First-principles data

Task: estimate the PBE+D3(BJ) result for cubic Sr4H3F5 (space group P-43m, No. 215).
Answer: unit cell volume (12 atoms) 197.9 Å³

Q: What does DFT-LDA give for tetragonal Cs2RbTaO8 (space group I-42m, No. 121)?
A: The unit cell volume is 399.6 Å³ and the number of atoms in the cell is 24.

Q: What does r2SCAN+SOC give for cubic IrSb (space group F-43m, No. 216)?
A: The unit cell volume (Z = 4) is 203.3 Å³.

Q: What does DFT (PBEsol) give for monoclinic HfTi2NiSi4 (space group Pm, No. 6)?
A: The unit cell volume (Z = 1) is 118.1 Å³ and the volume per atom is 14.77 Å³.

Q: What does MACE-MPA-0 (machine-learned potential) give for orthorhombic Pd5NiGeSi2 (space group Amm2, No. 38)?
A: The unit cell volume (18 atoms) is 257.4 Å³.

Q: What does r2SCAN+U give for trigonal HoCrTeO6 (space group P-31c, No. 163)?
A: The unit cell volume is 218.5 Å³, the number of atoms in the cell is 18 and the volume per atom is 12.14 Å³.

Q: What does PET-OMAD-S (machine-learned potential) give for monoclinic CaLaLi4Ge4 (space group C2/m, No. 12)?
A: The unit cell volume is 395.3 Å³ and the number of atoms in the cell is 20.

Q: What does MACE-MPA-0 (machine-learned potential) give for GdSc2InO6 (space group P-3m1)?
A: The unit cell volume (Z = 2) is 249.0 Å³.